Calculated properties

When BaCu4LaO8 [I-4] is calculated with r2SCAN, the conventional cell volume is 352.5 Å³ and the number of atoms in the cell is 28.
When Ag2MgSSe3Si [Cm] is calculated with r2SCAN, the conventional cell volume is 386.7 Å³ and the number of formula units Z is 2.